DFT results

We ran r2SCAN+SOC on Mn₂FeSi [F-43m, No. 216] and found that its mL(Fe) with spins along the a direction is 0.009 μ_B. We ran r2SCAN with HSE06 band edges on F on Se's site in Mg2OSe [Pmmn] (in the growth that favours it most) and found that its formation energy at the VBM for charge state +1 is -1.20 eV, its formation energy at the VBM for charge state 0 is 1.80 eV and its formation energy at the VBM for charge state -1 is 4.96 eV. When Bi2Co2O7 [Fd-3m] is calculated with r2SCAN+U, the Co–O nearest-neighbor distance is 1.92 Å and the Bi–O nearest-neighbor distance is 2.15 Å. When LiTaRuGe [F-43m] is calculated with DD-r2SCANH, the calculated energy gap is 1.11 eV. We ran r2SCAN+rVV10 on C6H10O5 [C2] and found that its elastic stiffness constant C44 is 7.2 GPa, its elastic stiffness constant C55 is 2.8 GPa, its elastic stiffness constant C66 is 9.8 GPa, its elastic stiffness constant C15 is -0.2 GPa, its elastic stiffness constant C25 is -0.7 GPa and its elastic stiffness constant C35 is -5.3 GPa. We ran r2SCAN+rVV10 on La₆GeSb₅ [C2/m, No. 12] and found that its plasma frequency is 2.48 eV, its rms electron group velocity at EF is 3.80 ×10⁵ m/s, its figure of merit ρ0λ is 33.0 ×10⁻¹⁶ Ω m², its minimum plasma energy ħω_p is 2.43 eV, its ωp,max is 2.55 eV and its figure of merit ρλ along the optimal transport axis is 31.0 ×10⁻¹⁶ Ω m². When WP₂O₇ [P2₁, No. 4] is calculated with r2SCAN+U, the heat of formation is -2.33 eV per atom. We ran r2SCAN+SOC on holes in Li3As [P63/mmc] (remark: The undoped crystal's own electrons and holes change the coefficient by 10 μV/K or more up to 10¹⁸ per cm³ at 900 K, and the second set's often at heavier doping and lower temperature too. Those values hang on the gap, and on giving electrons and holes the same relaxation time. r2SCAN usually makes a gap too narrow. HSE06 gives these bands a gap of 1.08 eV) and found that its Seebeck coefficient S at T = 300 K and doping concentration 1e+18 cm⁻³ is 457 μV K⁻¹, its Seebeck coefficient S at T = 300 K and doping concentration 1e+19 cm⁻³ is 266 μV K⁻¹, its Seebeck coefficient S at T = 300 K and doping concentration 1e+20 cm⁻³ is 120 μV K⁻¹ and its Seebeck coefficient S at T = 300 K and doping concentration 1e+21 cm⁻³ is 48 μV K⁻¹. We ran r2SCAN, from the Fermi surface on Ti₁₀O₁₃N₃ [Cm, No. 8] and found that its mean intraband plasma frequency is 2.55 eV. We ran r2SCAN+rVV10 with HSE06 band edges on v_As in Ca₆Sb₂AsP [P2₁/c, No. 14] and found that its charge-state transition level (+2/+1) referenced to the VBM is 0.77 eV, its charge-state transition level (+2/+1) under the CBM is 0.93 eV, its charge-state transition level (+1/0) referenced to the VBM is 1.46 eV and its charge-state transition level (+1/0) under the CBM is 0.24 eV. When Pd₁₃Te₃ [Fd-3m, No. 227] is calculated with r2SCAN+DMFT at 600 K with a fixed double counting, the share of the density of states projected onto magnetic ions at the poorer gap edge in dynamical mean-field theory (0 if there is no gap or a wide band sets it) is 0.00 %. When AuSbAs2 [C2/m] is calculated with r²SCAN, the magnitude of e²qQ/h at the As site is 45.4 MHz and the highest As NQR frequency is 23.9 MHz. When v_P in GaAl₃P₄ [P-43m, No. 215] is calculated with DD-RSH-CAM (remark: further charges may be stable), the charge-state transition level (+3/+1) referenced to the VBM is 0.54 eV, the charge-state transition level (+3/+1) under the CBM is 1.93 eV, the charge-state transition level (+1/-1) referenced to the VBM is 1.70 eV and the charge-state transition level (+1/-1) under the CBM is 0.78 eV. We ran r2SCAN with HSE06 band edges on N on O's site in Ba2Hf3O8 [C2/m] (site 4i at 0.09 0 0.4, in the growth that favours it most) and found that its formation energy (EF = Eg/2) is 1.33 eV. We ran r2SCAN+rVV10 shifted to the HSE06 gap on K₃TlIn₂Br₆ [C2/m, No. 12] and found that its direct absorption edge (α = 1 μm⁻¹) is 3.62 eV, its calculated E_onset − Eg is 0.11 eV, its direct absorption edge (α = 10 μm⁻¹) is 4.12 eV, its linear absorption coefficient (direct transitions, 589 nm) is 0.00 per μm and its η_max of an ideal 0.5 μm thick solar cell (direct transitions only) is 0.8 %. We ran r²SCAN on SrLaAuGe [F-43m, No. 216] and found that its plasma frequency is 1.09 eV, its rms electron group velocity at EF is 4.69 ×10⁵ m/s and its figure of merit ρ0λ is 213 ×10⁻¹⁶ Ω m². We ran PBEsol on GaAl₃BP₅ [R3m, No. 160] ((0001)-plane biaxial strain: -2%) and found that its strain energy Es is 9.222 meV atom⁻¹ and its average in-plane stress (tensile positive) is -4.075 GPa. When Nd₆IrBr₁₀ [P-1, No. 2] is calculated with r2SCAN+rVV10, the net magnetisation without the 4f contribution is 1 μB per formula unit and the magnetisation excluding the 4f contribution is 0.020 T. We ran HSE06 on NaZnSnAs [P2₁2₁2₁, No. 19] and found that its calculated direct gap Eg^dir is 0.81 eV. We ran r²SCAN on Mg8Ag [I4/mmm] and found that its average Bader charge of Mg is 0.45 e and its average Bader charge of Ag is -3.58 e. When Sr₂Pd₄ZnIn₃ [P-4m2, No. 115] is calculated with r²SCAN, the 4d-projected electron count per Pd site in the occupied bands is 9.5, the DOS-weighted average of E − EF over occupied Pd 4d states is -3.03 eV, the 3d-projected electron count per Zn site in the occupied bands is 10, the DOS-weighted average of E − EF over occupied Zn 3d states is -7.24 eV, the 5s-projected electron count per In site in the occupied bands is 1.4 and the DOS-weighted average of E − EF over occupied In 5s states is -5.74 eV. When FeRhAl₂ [I4/mmm, No. 139] (double counting: fixed, bands: r2scan, kelvin: 600) is calculated with r2SCAN+DMFT at 600 K with a fixed double counting, the share of the density of states projected onto magnetic ions at the poorer gap edge in dynamical mean-field theory (0 if there is no gap or a wide band sets it) is 0.00 %. When Cs₂Pt₃US₆ [Fmmm, No. 69] is calculated with r2SCAN+rVV10, the electron DOS mass mde is 2.1 m₀, the 300 K effective density of conduction-band states NC is 7.7e+19 per cm³, the energy separation to the next conduction band of the same spin is 0.11 eV, the separation between Ec↑ and Ec↓ is 0.61 eV, the effective mass of holes is 6.9 m₀ and the density of states effective mass of holes is 2.7 m₀. When C migration by the vacancy mechanism in Al2O3 (corundum, on O's site, paired with a vacancy of O, charge 0) is calculated with r²SCAN (remark: this method missed its lab check), the migration energy for three-dimensional diffusion is 2.93 eV.